First-principles data

Pd4Pt5Zn (space group P4/mmm)
functional: r2SCAN meta-GGA
density of states at the Fermi energy including spin-orbit interaction: 1.34 per eV per atom

B4La5N9 (space group Pbcm), at 600 K
functional: r2SCAN meta-GGA
phonon frequency below which 50% of the heat is carried for a grain size of 100 nm: 52 cm⁻¹
phonon frequency below which 90% of the heat is carried for a grain size of 100 nm: 221 cm⁻¹

Bi4O4S3 (space group Amm2)
functional: HSE06 hybrid DFT
V/N: 19 A^3/atom

BaIrZn3 (space group Pm-3m)
functional: r2SCAN meta-GGA
bare Drude plasma energy: 4.51 eV
lowest plasmon energy ħω_pl: 12.16 eV
total solar absorptance of an opaque surface: 58 %
visible light transmittance of a 10 nm film: 50 %
avg. Im ε_inter for λ from 800 to 2500 nm: 4.7

Pt2B (space group P-3m1), (0001) surface, slab: large
functional: r2SCAN meta-GGA
DFT-r2SCAN adsorption energy of atomic hydrogen: -0.44 eV
ΔE_OOH* (r2SCAN): 3.48 eV
r2SCAN adsorption energy of H relative to that of OOH: -3.92 eV

Hf3O12SnSr4 (space group P-1), N_O, site 2i at 0.22 0.28 0.46
functional: HSE06 hybrid DFT
(1+/0) defect level above the top of the valence band: 1.43 eV
(1+/0) defect level below the bottom of the conduction band: 4.50 eV
(0/1-) defect level above the top of the valence band: 2.20 eV
(0/1-) defect level below the bottom of the conduction band: 3.73 eV

Nd3NiAlS7 (space group P63)
functional: r2SCAN meta-GGA
root-mean-square displacement of sulfur along the c axis at 298 K: 0.092 Å
S RMS displacement ⊥ c at 298 K: 0.092 Å

K6CoF8 (space group R-3m)
functional: r²SCAN+U
energy above hull (E_hull): 26 meV/atom
theoretical density: 2.62 g cm⁻³

hohmannite (Fe2O(SO4)2·8H2O) (space group P-1)
functional: r²SCAN+U+rVV10 shifted to the HSE06 gap
static index of refraction (electronic only): 1.63
ε∞: 2.65
index of refraction at 589 nm: 1.66
long-wavelength birefringence: 0.060
birefringence at 589 nm: 0.073
Abbe value: 28
measured: refractive index = 1.643 (hohmannite, at 589 nm, triclinic)

Sc3In on GaN(000-1)
functional: r2SCAN meta-GGA
energy per unit interface area: -2.19 J/m^2

CY3 (space group R-3m)
functional: r2SCAN meta-GGA
density of states within about 0.2 eV of the Fermi energy: 1.112 states/eV per atom
mean carrier speed at the Fermi energy: 1.769 10⁵ m/s

amorphous Al62La29Si9 oxide
functional: r²SCAN+rVV10
remark: a learned potential made the glass; this method failed its lab check; its conductivities tend to be low
κAF(100 K): 0.412 W/m·K
κAF(150 K): 0.595 W/m·K
κAF(200 K): 0.729 W/m·K
κAF(250 K): 0.824 W/m·K
κAF(400 K): 0.982 W/m·K
κAF(500 K): 1.03 W/m·K

P41212 SiO2(101) on P-3m1 Ba5Nb4O15(0001)
functional: r²SCAN+rVV10 with HSE06 band edges
Ev(SiO2) - Ev(Ba5Nb4O15): -3.69 eV
Ec(SiO2) - Ec(Ba5Nb4O15): -0.238 eV

CuF6Rb2 (space group I4/mmm)
functional: r2SCAN meta-GGA
conduction-band effective mass: 8.30 mₑ

Au4Sn7Sr3 (space group C2/m)
functional: r2SCAN meta-GGA
density of states at the Fermi level: 0.36 per eV per atom

AlGa3P2As2 (space group P3m1), at 4 GPa
functional: GGA-PBEsol
softest optical mode frequency at q = 0 (negative if unstable): 48.70 cm⁻¹